Calculated properties

Within r2SCAN+D4, α-ZrNI (space group Pmmn) is found to have an exfoliation energy of 10.8 meV/Å².
Within r2SCAN+D4, Sc2O2ICl (space group Pmm2) is found to have an exfoliation energy of 11.2 meV/Å².
Within r2SCAN+rVV10, GdBrCl (space group R3m) is found to have an exfoliation energy of 13.3 meV/Å².
Within r2SCAN+rVV10, As2SeS2 (space group Cmc21) is found to have an exfoliation energy of 16.3 meV/Å².
Within r2SCAN+rVV10, monoclinic Tl2(OH)Cl (space group P2_1/m) is found to have an exfoliation energy of 20.6 meV/Å², a depth of a free layer's highest filled level below the vacuum's of 5.76 eV, a net moment of a free layer of 0 μB per nm², a calculated excess of a free layer's least direct gap over its band gap of 0.11 eV and a calculated excess of a free layer's band gap over the crystal's of 0.77 eV.
Na2OH6F6 (space group P21/c) was studied in r2SCAN+rVV10, where its exfoliation energy equals 19.0 meV/Å².
Within r2SCAN+rVV10, tetragonal bismuth nitride (space group P4/nmm) is found to have an exfoliation energy of 29.1 meV/Å².
Within r2SCAN+D4, beta-GaS (space group P63/mmc) is found to have an exfoliation energy of 15.2 meV/Å².
anorpiment (arsenic(III) sulfide) was studied in r2SCAN+D4, where its exfoliation energy equals 15.7 meV/Å².
Within r2SCAN+rVV10, TlOBr (space group Pmmn) (orbitals: Br O Tl) is found to have an exfoliation energy of 14.2 meV/Å², a share of Br s at the top of a free layer's filled states of 0.0 %, a share of Br p at the top of a free layer's filled states of 8 %, a share of O s at the top of a free layer's filled states of 0.0 %, a share of O p at the top of a free layer's filled states of 86 % and a share of Tl s at the top of a free layer's filled states of 0.0 %.
Within r2SCAN+rVV10, NbReO4Cl4 (space group Amm2) is found to have an exfoliation energy of 11.3 meV/Å² and a depth of a free layer's lowest empty level below the vacuum's of 6.19 eV.
Within r2SCAN+rVV10, orthorhombic CrICl (space group Pmmn) is found to have an exfoliation energy of 12.6 meV/Å².
Within r2SCAN+D4, monoclinic Bi11Sb (space group Pm) is found to have an exfoliation energy of 22.3 meV/Å².
Within r2SCAN+D4, rhombohedral Sc2CBr2 (space group R-3m) is found to have an exfoliation energy of 13.0 meV/Å².
Within r2SCAN+rVV10, trigonal Ta2BSe2 (space group P-3m1) is found to have an exfoliation energy of 23.8 meV/Å².
Na4BaTe2 (space group R-3m) was studied in r2SCAN+rVV10, where its exfoliation energy equals 39.2 meV/Å².
ZrNCl (space group R-3m) was studied in r2SCAN+D3, where its exfoliation energy equals 17.2 meV/Å².
orthorhombic chromium sulfide bromide (space group Pmmn) was studied in r2SCAN+rVV10, where its exfoliation energy equals 15.0 meV/Å² and its exfoliation energy without the dispersion term equals 2.2 meV/Å².